## La$_2$ThPt$_3$Ge$_3$ (lanthanum thorium platinum germanide) (space group Amm2)
r²SCAN results
volume of the unit cell: 408.6 Å³
number of formula units Z: 2
volume per atom: 22.70 Å³

## Si4CGe3 (space group Amm2)
GGA-PBEsol results
volume of the unit cell (16 atoms): 289.5 Å³
volume per atom: 18.09 Å³

## Ti$_3$CN$_2$ (space group C2/m)
PET-OMat-S (machine-learned potential) results
volume of the unit cell (Z = 4): 235.2 Å³

## CaSnO$_3$ (calcium tin oxide) (space group R$\bar{3}$)
rigid-ion Morse (force field) results
volume of the unit cell (hexagonal axes): 401.2 Å³
number of formula units Z: 6

## SnGe (space group P-3m1)
r²SCAN results
volume of the unit cell (4 atoms): 116.2 Å³
volume per atom: 29.04 Å³

## ScTiN2 (space group R-3m)
r²SCAN results
volume of the unit cell (hexagonal axes): 123.6 Å³
number of atoms in the cell: 12

## intermetallic Co$_2$Pt$_2$Cu (space group Imm2)
EAM (force field) results
volume of the unit cell: 126.1 Å³
number of formula units Z: 2

## GdPdSb2 (space group P4/nmm)
GGA-PBEsol results
volume of the unit cell (Z = 2): 182.8 Å³
volume per atom: 22.85 Å³

## intermetallic Co$_3$Cu$_2$ (space group R$\bar{3}$m)
r²SCAN results
volume of the unit cell (hexagonal axes): 166.0 Å³
number of formula units Z: 3

## CsKAgF$_5$ (cesium potassium silver fluoride) (space group Pmmm)
r²SCAN results
volume of the unit cell: 160.7 Å³
number of formula units Z: 1

## Ti2Ir2NiCuAl2 (space group P-4m2)
GGA-PBEsol results
volume of the unit cell (Z = 1): 108.4 Å³
volume per atom: 13.55 Å³

## NiYSe (nickel yttrium selenide) (space group Amm2)
GGA-PBEsol results
volume of the unit cell: 105.1 Å³
number of atoms in the cell: 6

## In$_2$GaAlO$_6$ (indium gallium aluminum oxide) (space group P$\bar{6}$m2)
GGA-PBEsol results
volume of the unit cell (10 atoms): 112.1 Å³
volume per atom: 11.21 Å³

## TaWCN (space group R3m)
LDA results
volume of the unit cell (hexagonal axes, 12 atoms): 126.2 Å³

## Ga5P4Sb (space group Imm2)
PBEsol+D3 results
volume of the unit cell (20 atoms): 433.2 Å³

## NaCaP (sodium calcium phosphide) (space group F$\bar{4}$3m)
HSE results
volume of the unit cell (12 atoms): 309.6 Å³